DFT results

Crystal	Space group	Theory	Result
silicon monotelluride	Pnma, orthorhombic	r2SCAN+D4	barrier to sliding 6.68 meV/Å²; barrier to sliding, at the harder gap if there are two 6.68 meV/Å²
MnTa₂F₁₂	R-3, rhombohedral	r2SCAN+U+rVV10	barrier to sliding 1.45 meV/Å²; barrier to sliding, at the harder gap if there are two 1.45 meV/Å²
cobaltic oxide	C2/m, monoclinic	r2SCAN+U+rVV10	barrier to sliding 3.89 meV/Å²
magnesium tellurite	P6₃22, hexagonal	r2SCAN+rVV10	barrier to sliding 3.58 meV/Å²; barrier to sliding, at the harder gap if there are two 3.58 meV/Å²
GeTaTe₆	C2/m, monoclinic	r2SCAN+rVV10	barrier to sliding 5.62 meV/Å²; barrier to sliding, at the harder gap if there are two 5.62 meV/Å²
MnGe2Se4	R-3m	r2SCAN+rVV10	barrier to sliding 1.38 meV/Å²
MnI2	P-3m1	optB86b-vdW	barrier to sliding 1.23 meV/Å²; barrier to sliding, at the harder gap if there are two 1.23 meV/Å²
CdSbBr	P2₁/m, monoclinic	rev-vdW-DF2	barrier to sliding 10.15 meV/Å²; barrier to sliding, at the harder gap if there are two 10.15 meV/Å²
BiSbS3	Pnma	r2SCAN+rVV10	barrier to sliding 8.21 meV/Å²; barrier to sliding, at the harder gap if there are two 8.21 meV/Å²
3R-niobium disulfide	-	optB86b-vdW	barrier to sliding 1.37 meV/Å²; barrier to sliding, at the harder gap if there are two 1.37 meV/Å²